HISS run on B19 MoRh (space group Pmma) finished: lowest optical phonon at the zone centre (negative if imaginary) = -115.9 cm⁻¹
MACE-MPA-0 (machine-learned potential) run on rhombohedral AlB6N4P3 (space group R3m), biaxially strained by -1.5% in the (0001) plane finished: lowest optical phonon at the zone centre (negative if imaginary) = 88.19 cm⁻¹
PET-OMat-S (machine-learned potential) run on cubic Nb3Ni (space group Pm-3n) finished: lowest optical phonon at the zone centre (negative if imaginary) = 115.7 cm⁻¹
DFT-r2SCAN run on CuAl2-type NiTa2, biaxially strained by +3% in the (001) plane finished: lowest optical phonon at the zone centre (negative if imaginary) = 67.63 cm⁻¹
PET-MAD-S 1.6 (machine-learned potential) run on hexagonal Ag5Zn (space group P-6m2) finished: lowest optical phonon at the zone centre (negative if imaginary) = 36.48 cm⁻¹
DFT-PBEsol run on orthorhombic B4Ba2CoIr2Rh (space group C222) finished: lowest optical phonon at the zone centre (negative if imaginary) = 80.45 cm⁻¹
r2SCAN+rVV10 run on β-PbO (space group Pbcm) finished: lowest optical phonon at the zone centre (negative if imaginary) = 57.02 cm⁻¹
DFT-PBEsol run on monoclinic C2GeSi4Sn5 (space group Cm), biaxially strained by +2% in the (001) plane finished: lowest optical phonon at the zone centre (negative if imaginary) = 55.38 cm⁻¹